Computed values

r²SCAN+U shifted to the HSE06 gap run on Cs2VH4F10 in P2_1/c finished: long-wavelength index of refraction = 1.45, ε∞ = 2.12, n at 589 nm = 1.47, long-wavelength refractive-index anisotropy = 0.059, birefringence (λ = 589 nm) = 0.062, Abbe number Vd = 63
r²SCAN run on CsMgInF6 in Imma finished: convex hull distance ΔE_hull = 0.0 meV/atom, cohesive energy per atom = 4.37 eV atom⁻¹, mass per unit volume = 4.23 g/cm³